Computed values

With PBEsol+DMFT at 600 K, paramagnetic, we obtain for nickel ferrite (P4122, tetragonal) (double counting: following, bands: pbesol, kelvin: 600) a computed energy gap of the paramagnetic state from dynamical mean-field theory of 4.29 eV, a maximum single-axis long-lived local moment of the paramagnetic phase from DMFT of 4.73 μ_B and a largest single-axis instantaneous local moment from dynamical mean-field theory of 4.76 μ_B.